Computed values

With PET-OMat-S (machine-learned potential), we obtain for ZrTa3Ge2 (Fmm2) a min. optical phonon freq. at Γ (imag. as negative) of 84.93 1/cm.
With DFT (r2SCAN), we obtain for SnIn$_2$BeAs$_2$P$_2$ (C2) a min. optical phonon freq. at Γ (imag. as negative) of 74.42 1/cm.
Calculations on Ag$_2$LaSrAs$_2$ (P$\bar{3}$m1) with hybrid DFT (HSE06) yield a min. optical phonon freq. at Γ (imag. as negative) of 74.44 1/cm.
Calculations on OsSc$_2$In$_3$ (P4/mmm) with DFT (PBEsol) yield a min. optical phonon freq. at Γ (imag. as negative) of 18.44 1/cm.
With DFT (r2SCAN), we obtain for ordered In$_{0.5}$Al$_{0.25}$Ga$_{0.25}$S (No. 121) a min. optical phonon freq. at Γ (imag. as negative) of -65.14 1/cm.
With DFT (r2SCAN), we obtain for ZnGaInO$_4$ (R3m) (uniaxial strain ∥ [1$\bar{1}$00]: +1.5%, transverse dimensions constant) a min. optical phonon freq. at Γ (imag. as negative) of 90.22 1/cm, an average high-frequency dielectric constant of 4.121 and a directionally averaged long-wavelength refractive index of 2.030. Measurements on unstrained ZnGaInO4 (phase not stated) find an electronic permittivity of 3.6.
Calculations on As$_2$Sb$_2$S$_3$Se$_3$ (R3m) with HSE06+D3(BJ) yield a min. optical phonon freq. at Γ (imag. as negative) of -53.63 1/cm.
Calculations on BiZnI (Cmcm) with r2SCAN+D3(BJ) yield a min. optical phonon freq. at Γ (imag. as negative) of 12.89 1/cm.